Formula & Symmetry & Theory & Result \\
\hline
Sr4In3Al & Pmm2 & r²SCAN & conventional cell volume 278.0 Å³; number of atoms in the cell 8; volume per atom 34.75 Å³ \\
AlB3P4 & #160 & PET-OMat-S (machine-learned potential) & conventional cell volume (hexagonal axes, 24 atoms) 328.0 Å³ \\
sulfur & #5 & PBE+D3(BJ) & conventional cell volume (6 atoms) 143.0 Å³; volume per atom 23.84 Å³ \\
Ru3IrNiAl5 & P4mm & GGA-PBEsol & conventional cell volume (Z = 1) 129.4 Å³ \\
Ir7Ga & #225 & GFN1-xTB (tight binding) & conventional cell volume 464.4 Å³; number of atoms in the cell 32 \\
AuCu3O2 & #166 & GGA-PBE & conventional cell volume (hexagonal axes, 18 atoms) 263.4 Å³ \\
PdPt2Ni & #47 & SevenNet-l3i5 (machine-learned potential) & conventional cell volume (Z = 1) 58.09 Å³; volume per atom 14.52 Å³ \\
LaYCu2Ga2 & #164 & vdW-DF2 & conventional cell volume 135.8 Å³; number of atoms in the cell 6 \\
Ba3Al5 & #166 & r²SCAN & conventional cell volume (hexagonal axes) 699.1 Å³; number of atoms in the cell 24; volume per atom 29.13 Å³ \\
TlAl7Si16O40(O2)4 & #1 & r2SCAN+rVV10 & conventional cell volume (Z = 1) 886.3 Å³ \\
PbMg3SeTe3 & Pmm2 & r²SCAN & conventional cell volume (8 atoms) 280.4 Å³ \\
cubic sodium sulfide & - & r2SCANh & conventional cell volume 275.9 Å³; number of atoms in the cell 12; volume per atom 22.99 Å³ \\
fluorite-type NbH2 & Fm-3m & GGA-PBEsol & conventional cell volume 92.01 Å³; number of atoms in the cell 12; volume per atom 7.668 Å³ \\
In5BSb6 & #21 & PET-MAD-S 1.6 (machine-learned potential) & conventional cell volume (Z = 2) 753.3 Å³ \\
Y5Pt3 & #193 & r2SCAN+rVV10 & conventional cell volume 377.1 Å³; number of formula units Z 2 \\
TiAg & #12 & EAM (force field) & conventional cell volume 141.8 Å³; number of formula units Z 4; volume per atom 17.72 Å³ \\